According to r2SCAN, La3Pd4Ga7 (C2/m) has a plasma frequency of 2.93 eV, a rms Fermi velocity of 3.81 ×10⁵ m/s, a resistivity times mean free path of 23.8 ×10⁻¹⁶ Ω m², a lowest plasma frequency of 2.29 eV, a highest plasma frequency of 3.51 eV and a resistivity times mean free path along best axis of 17.2 ×10⁻¹⁶ Ω m².

At the r2SCAN level, Pt5Cu3 (P1) shows a plasma frequency of 3.49 eV, a rms Fermi velocity of 2.75 ×10⁵ m/s, a resistivity times mean free path of 12.8 ×10⁻¹⁶ Ω m², a lowest plasma frequency of 2.96 eV, a highest plasma frequency of 3.80 eV and a resistivity times mean free path along best axis of 11.3 ×10⁻¹⁶ Ω m².

At the r2SCAN+rVV10 level, CuSc6I10 (P-1) shows a plasma frequency of 1.19 eV, a rms Fermi velocity of 1.83 ×10⁵ m/s, a resistivity times mean free path of 66.5 ×10⁻¹⁶ Ω m², a lowest plasma frequency of 0.89 eV, a highest plasma frequency of 1.39 eV and a resistivity times mean free path along best axis of 49.1 ×10⁻¹⁶ Ω m².

At the r2SCAN level, Cu11Ga9 (C2/m) shows a plasma frequency of 6.42 eV, a rms Fermi velocity of 9.76 ×10⁵ m/s, a resistivity times mean free path of 12.1 ×10⁻¹⁶ Ω m², a lowest plasma frequency of 5.60 eV, a highest plasma frequency of 7.22 eV and a resistivity times mean free path along best axis of 9.78 ×10⁻¹⁶ Ω m².

According to r2SCAN+rVV10, La6P2TeS3 (C2/m) has a plasma frequency of 3.41 eV, a rms Fermi velocity of 5.40 ×10⁵ m/s, a resistivity times mean free path of 23.9 ×10⁻¹⁶ Ω m², a lowest plasma frequency of 2.94 eV, a highest plasma frequency of 3.67 eV and a resistivity times mean free path along best axis of 21.1 ×10⁻¹⁶ Ω m².

At the r2SCAN level, Sr3RuO6 (R-3) shows a plasma frequency of 0.75 eV, a rms Fermi velocity of 0.80 ×10⁵ m/s, a resistivity times mean free path of 75.7 ×10⁻¹⁶ Ω m², a lowest plasma frequency of 0.49 eV, a highest plasma frequency of 0.85 eV and a resistivity times mean free path along best axis of 60.6 ×10⁻¹⁶ Ω m².

According to r2SCAN+rVV10, Y4SnPSe2 (P2/m) has a plasma frequency of 3.60 eV, a rms Fermi velocity of 6.97 ×10⁵ m/s, a resistivity times mean free path of 26.6 ×10⁻¹⁶ Ω m², a lowest plasma frequency of 3.52 eV, a highest plasma frequency of 3.69 eV and a resistivity times mean free path along best axis of 25.5 ×10⁻¹⁶ Ω m².

At the r2SCAN level, Cu3NbO4 (I-42m) shows a plasma frequency of 0.36 eV, a rms Fermi velocity of 1.48 ×10⁵ m/s, a resistivity times mean free path of 726 ×10⁻¹⁶ Ω m², a lowest plasma frequency of 0.34 eV, a highest plasma frequency of 0.40 eV and a resistivity times mean free path along best axis of 537 ×10⁻¹⁶ Ω m².